First-principles data

crystal, space group, functional, result
Fr2Sn3Te5, C2/m, r2SCAN+rVV10, per-atom electron population of the occupied Sn(5s) states 1.7; occupied Sn 5s band center relative to the valence band maximum -6.32 eV; per-atom electron population of the occupied Sn(5p) states 2.0; per-atom electron population of the occupied Te(5s) states 1.8; occupied Te 5s band center relative to the valence band maximum -10.78 eV; per-atom electron population of the occupied Te(5p) states 4.5
Li2Mn2As2H, "I4/mmm, No. 139", DFT (r2SCAN), per-atom electron population of the occupied Mn(3d) states 5.6; centroid of the occupied Mn 3d PDOS (E_F = 0) -3.31 eV; per-atom electron population of the occupied As(4s) states 1.7; centroid of the occupied As 4s PDOS (E_F = 0) -11.12 eV; per-atom electron population of the occupied As(4p) states 4.3; centroid of the occupied As 4p PDOS (E_F = 0) -3.03 eV
Ca5Ga2Sb6, "Pbam, No. 55", r2SCAN+rVV10, per-atom electron population of the occupied Ga(4s) states 1.2; occupied Ga 4s band center relative to the valence band maximum -7.21 eV; per-atom electron population of the occupied Ga(4p) states 2.2; per-atom electron population of the occupied Sb(5s) states 1.7; occupied Sb 5s band center relative to the valence band maximum -9.26 eV; per-atom electron population of the occupied Sb(5p) states 4.2
HfCo4Sn6, I-42m, DFT (r2SCAN), per-atom electron population of the occupied Sn(5p) states 2.7; centroid of the occupied Sn 5p PDOS (E_F = 0) -3.94 eV
Zr4InGa, P4/mcc, DFT (r2SCAN), per-atom electron population of the occupied Zr(4d) states 3.0; centroid of the occupied Zr 4d PDOS (E_F = 0) -1.01 eV; per-atom electron population of the occupied In(5s) states 1.1; centroid of the occupied In 5s PDOS (E_F = 0) -5.92 eV; per-atom electron population of the occupied In(5p) states 2.5; centroid of the occupied In 5p PDOS (E_F = 0) -2.11 eV
Hf3Ru4Ge, Pmmm, DFT (r2SCAN), per-atom electron population of the occupied Ge(4p) states 2.8; centroid of the occupied Ge 4p PDOS (E_F = 0) -4.54 eV
GaPSe2S2, "P222, No. 16", r2SCAN+rVV10, per-atom electron population of the occupied S(3p) states 4.5; occupied S 3p band center relative to the valence band maximum -3.11 eV
Pd5TeSe12, "C2/m, No. 12", r2SCAN+rVV10, per-atom electron population of the occupied Pd(4d) states 8.7; centroid of the occupied Pd 4d PDOS (E_F = 0) -4.13 eV; per-atom electron population of the occupied Te(5s) states 1.9; centroid of the occupied Te 5s PDOS (E_F = 0) -12.01 eV; per-atom electron population of the occupied Te(5p) states 3.2; per-atom electron population of the occupied Se(4p) states 4.3
Ba5In2Bi6, "Pbam, No. 55", r2SCAN+rVV10, per-atom electron population of the occupied Ba(5p) states 6.0; centroid of the occupied Ba 5p PDOS (E_F = 0) -13.89 eV; per-atom electron population of the occupied In(5s) states 1.2; centroid of the occupied In 5s PDOS (E_F = 0) -5.55 eV; per-atom electron population of the occupied In(5p) states 2.0; per-atom electron population of the occupied Bi(6s) states 1.8
HfSnO3, "R-3, No. 148", r2SCAN+rVV10, per-atom electron population of the occupied O(2p) states 5.0; occupied O 2p band center relative to the valence band maximum -3.95 eV
Hf4IrAg, P4/mmm, DFT (r2SCAN), per-atom electron population of the occupied Hf(5d) states 3.0; centroid of the occupied Hf 5d PDOS (E_F = 0) -1.92 eV; per-atom electron population of the occupied Ir(5d) states 8.0; centroid of the occupied Ir 5d PDOS (E_F = 0) -3.50 eV; per-atom electron population of the occupied Ag(4d) states 9.7; centroid of the occupied Ag 4d PDOS (E_F = 0) -5.40 eV
CdNp4O12, "C2/m, No. 12", r2SCAN+U, per-atom electron population of the occupied Cd(4d) states 9.9; occupied Cd 4d band center relative to the valence band maximum -7.59 eV; per-atom electron population of the occupied Np(6d) states 1.5; occupied Np 6d band center relative to the valence band maximum -3.85 eV; per-atom electron population of the occupied Np(5f) states 3.5; occupied Np 5f band center relative to the valence band maximum -1.92 eV